| formula | space group | theory | absorption of a small sphere in water (400 to 700 nm) [μm²/μm³] | absorption of a small sphere in water (700 to 1350 nm) [μm²/μm³] |
|---|---|---|---|---|
| orthorhombic SrCu3Al2 | Cmcm | r2SCAN | 20 | 5.6 |
| tetragonal Sr2MgAg7 | P-4m2 | r2SCAN | 39 | 3.7 |
| monoclinic Au8In3Ga2 | C2/m | r2SCAN | 14 | 2.5 |
| rhombohedral Mg2SnN | R-3m | r2SCAN | 18 | 2.9 |
| SrAg2Au3 | P6/mmm | r2SCAN | 37 | 3.7 |
| tetragonal LaScTiIr2 | I-4m2 | r2SCAN | 13 | 5.6 |
| BaIr2In3 | Cmcm | r2SCAN | 23 | 7.9 |
| tetragonal Zr2Al | I4/mcm | r2SCAN | 18 | 6.6 |
| hexagonal Ca5CdPb3 | P6_3/mcm | r2SCAN | 20 | 6.1 |
| V5CrAl2 | I4/mmm | r2SCAN | 9.7 | 2.8 |
| orthorhombic LaPtAu | Imm2 | r2SCAN | 14 | 8.2 |
| tetragonal SrY2Au2 | P4/mbm | r2SCAN | 36 | 5.8 |